First-principles data

HSE06 + SOC predicts that Ba3Sc2S6 (space group I4/mmm) has a σa/τ (undoped, 900 K) of 5.4e-05 ×10¹⁸ per Ω m s. HSE06 + SOC predicts that BaSrGaGeN (space group P21/m) has an electrical conductivity per relaxation time σ/τ of the undoped material in its most conductive direction at 300 K of 0.0064 ×10¹⁸ per Ω m s, an electrical conductivity per relaxation time σ/τ of the undoped material in its most conductive direction at 600 K of 0.61 ×10¹⁸ per Ω m s, an electrical conductivity per relaxation time σ/τ of the undoped material in its most conductive direction at 900 K of 3.5 ×10¹⁸ per Ω m s, a second-largest eigenvalue of the σ/τ tensor at zero doping and 300 K of 0.0015 ×10¹⁸ per Ω m s, a second-largest eigenvalue of the σ/τ tensor at zero doping and 600 K of 0.14 ×10¹⁸ per Ω m s and a second-largest eigenvalue of the σ/τ tensor at zero doping and 900 K of 0.74 ×10¹⁸ per Ω m s. HSE06 + SOC gives WMo2Te4Se2 (space group P3m1) a σa/τ (undoped, 600 K) of 0.0098 ×10¹⁸ per Ω m s and a σa/τ (undoped, 900 K) of 0.16 ×10¹⁸ per Ω m s. r2SCAN + SOC gives Te (space group R-3) (remark: The undoped crystal's own electrons and holes change the coefficient by 10 μV/K or more up to 10¹⁸ per cm³ at 600 K and up to 10²⁰ at 900 K, and the second set's often at heavier doping and lower temperature too. Those values hang on the gap, and on giving electrons and holes the same relaxation time. r2SCAN usually makes a gap too narrow. HSE06 gives these bands a gap of 0.77 eV) an undoped conductivity σ divided by scattering time τ at 300 K of 0.00017 ×10¹⁸ per Ω m s, an undoped conductivity σ divided by scattering time τ at 600 K of 0.13 ×10¹⁸ per Ω m s and an undoped conductivity σ divided by scattering time τ at 900 K of 1.5 ×10¹⁸ per Ω m s.